According to r2SCAN meta-GGA, Zr3NbAl2C2 (P3m1) has a unit cell volume (Z = 1) of 132.6 Å³.

According to r2SCAN+D3(BJ)+SOC, ε-TaN (P-62m) has a cell volume of 67.45 Å³ and a number of formula units Z of 3.

At the PET-OMAD-S (machine-learned potential) level, AuSb2 (Pnnm) shows a cell volume V of 155.0 Å³ and a number of atoms in the cell of 6.

According to r2SCAN+U, monoclinic CuNb2O6 (P21/c) has a unit cell volume (Z = 4) of 411.5 Å³ and a volume per atom of 11.43 Å³.

At the MACE-MPA-0 (machine-learned potential) level, rutile-type RhO2 shows a unit cell volume (6 atoms) of 65.55 Å³.

At the DFT (PBEsol) level, rock-salt AgCl (Fm-3m) shows a unit-cell volume (Z = 4) of 161.5 Å³ and a volume per atom of 20.19 Å³.

According to MACE-MPA-0 (machine-learned potential), Ni2Co3 (R-3m) has a volume of the conventional unit cell (hexagonal axes, Z = 3) of 164.2 Å³.

According to DFT (PBEsol), ReMoO6 (P4mm) has a conventional cell volume of 108.0 Å³ and a number of atoms in the cell of 8.

At the DFT (PBEsol) level, Ge3Si3N8 (Pm) shows a unit cell volume of 159.6 Å³ and a number of formula units Z of 1.

According to DFT (PBEsol), CdSnN2 (I-42d) has a unit cell volume of 247.0 Å³ and a number of atoms in the cell of 16.

At the DFT-LDA level, Ta2Nb3C5 (R-3m) shows a unit-cell volume (hexagonal axes) of 325.4 Å³ and a number of formula units Z of 3.

At the HISS level, TiMoN (P4/nmm) shows a unit cell volume of 68.87 Å³ and a number of atoms in the cell of 6.

According to r2SCAN meta-GGA, BaAgSn (P-6m2) has a unit cell volume (6 atoms) of 185.8 Å³ and a volume per atom of 30.96 Å³.

According to optB88-vdW, NaB3O5 (P21/c) has a unit cell volume of 1197 Å³ and a number of formula units Z of 12.

According to DFT (PBE), EuNi2Ge2 (I4/mmm) has a cell volume V of 172.1 Å³ and a number of formula units Z of 2.

At the r2SCAN meta-GGA level, NiInCr4Se8 (F-43m) shows a unit-cell volume (56 atoms) of 1190 Å³.